Calculated properties

Mo2Ir2PtB5 (Imm2) / r2SCAN / ε″ (interband, 0.5 eV) 82 / ε″ (interband, 0.75 eV) 53 / ε″ (interband, 1 eV) 38 / ε″ (interband, 1.25 eV) 35 / ε″ (interband, 1.5 eV) 26 / ε″ (interband, 2 eV) 20
ZnPd₂MgSc₄ (R3̄m) / r2SCAN / ε″ (interband, 0.5 eV) 107 / ε″ (interband, 0.75 eV) 39 / ε″ (interband, 1 eV) 16 / ε″ (interband, 1.25 eV) 11 / ε″ (interband, 1.5 eV) 10 / ε″ (interband, 2 eV) 6.7
InZn₂Y (Pmma) / r2SCAN / ε″ (interband, 0.5 eV) 74 / ε″ (interband, 0.75 eV) 47 / ε″ (interband, 1 eV) 43 / ε″ (interband, 1.25 eV) 30 / ε″ (interband, 1.5 eV) 28 / ε″ (interband, 2 eV) 27
NiTi2S4 (Fd-3m) / r2SCAN / ε″ (interband, 3 eV) 5.1 / ε″ (interband, 5 eV) 5.2
Ga₅Cu₂Ca (Immm) / r2SCAN / ε″ (interband, 0.5 eV) 42 / ε″ (interband, 0.75 eV) 44 / ε″ (interband, 1 eV) 40 / ε″ (interband, 1.25 eV) 37 / ε″ (interband, 1.5 eV) 45 / ε″ (interband, 2 eV) 39
BaGeSb (P6̄m2) / r2SCAN+rVV10 / ε″ (interband, 3 eV) 12 / ε″ (interband, 5 eV) 5.6
MgIrAl2 (Cmcm) / r2SCAN / ε″ (interband, 0.5 eV) 59 / ε″ (interband, 0.75 eV) 34 / ε″ (interband, 1 eV) 27 / ε″ (interband, 1.25 eV) 27 / ε″ (interband, 1.5 eV) 22 / ε″ (interband, 2 eV) 14
TaTi₂Ge₂ (P4/mbm) / r2SCAN / ε″ (interband, 3 eV) 15 / ε″ (interband, 5 eV) 10
TaVMo2 (Pmma) / r2SCAN / ε″ (interband, 0.5 eV) 80 / ε″ (interband, 0.75 eV) 41 / ε″ (interband, 1 eV) 33 / ε″ (interband, 1.25 eV) 29 / ε″ (interband, 1.5 eV) 26 / ε″ (interband, 2 eV) 23
CoMnTe (F-43m) / r2SCAN / ε″ (interband, 3 eV) 18 / ε″ (interband, 5 eV) 7.9
ZnIrSr₂ (Amm2) / r2SCAN / ε″ (interband, 3 eV) 9.0 / ε″ (interband, 5 eV) 3.0
Hf3Se (Cmcm) / r2SCAN / ε″ (interband, 0.5 eV) 51 / ε″ (interband, 0.75 eV) 31 / ε″ (interband, 1 eV) 33 / ε″ (interband, 1.25 eV) 28 / ε″ (interband, 1.5 eV) 24 / ε″ (interband, 2 eV) 26
GaIn₈La₂ (P4/mmm) / r2SCAN / ε″ (interband, 3 eV) 11 / ε″ (interband, 5 eV) 5.4
Al₃Au₄La₂Si (P4̄m2) / r2SCAN / ε″ (interband, 0.5 eV) 57 / ε″ (interband, 0.75 eV) 31 / ε″ (interband, 1 eV) 27 / ε″ (interband, 1.25 eV) 19 / ε″ (interband, 1.5 eV) 17 / ε″ (interband, 2 eV) 17
NiCoHfMg (F4̄3m) / r2SCAN / ε″ (interband, 3 eV) 12 / ε″ (interband, 5 eV) 9.2
Zn₃Ba₂Si (Fmmm) / r2SCAN / ε″ (interband, 0.5 eV) 54 / ε″ (interband, 0.75 eV) 54 / ε″ (interband, 1 eV) 29 / ε″ (interband, 1.25 eV) 25 / ε″ (interband, 1.5 eV) 18 / ε″ (interband, 2 eV) 11
ZnCu₁₀ (C2/m) / r2SCAN / ε″ (interband, 0.5 eV) 15 / ε″ (interband, 0.75 eV) 4.1 / ε″ (interband, 1 eV) 1.8 / ε″ (interband, 1.25 eV) 0.96 / ε″ (interband, 1.5 eV) 0.66 / ε″ (interband, 2 eV) 5.6
SnPd₂Ge (Pmn2₁) / r2SCAN / ε″ (interband, 3 eV) 13 / ε″ (interband, 5 eV) 8.4
PdFe₃ (P4/mmm) / r2SCAN / ε″ (interband, 3 eV) 14 / ε″ (interband, 5 eV) 5.7
PtNi (R3̄m) / r2SCAN / ε″ (interband, 0.5 eV) 47 / ε″ (interband, 0.75 eV) 52 / ε″ (interband, 1 eV) 51 / ε″ (interband, 1.25 eV) 35 / ε″ (interband, 1.5 eV) 34 / ε″ (interband, 2 eV) 23
GaLa₃N (Imma) / r2SCAN+rVV10 / ε″ (interband, 3 eV) 8.1 / ε″ (interband, 5 eV) 7.5
SnAg₂Y (Pmmn) / r2SCAN / ε″ (interband, 0.5 eV) 23 / ε″ (interband, 0.75 eV) 29 / ε″ (interband, 1 eV) 39 / ε″ (interband, 1.25 eV) 32 / ε″ (interband, 1.5 eV) 24 / ε″ (interband, 2 eV) 18
Sn₂CaGe (P4/mmm) / r2SCAN / ε″ (interband, 3 eV) 6.7 / ε″ (interband, 5 eV) 4.7
Au₅Cu₆Sb (Immm) / r2SCAN / ε″ (interband, 0.5 eV) 133 / ε″ (interband, 0.75 eV) 74 / ε″ (interband, 1 eV) 43 / ε″ (interband, 1.25 eV) 26 / ε″ (interband, 1.5 eV) 17 / ε″ (interband, 2 eV) 11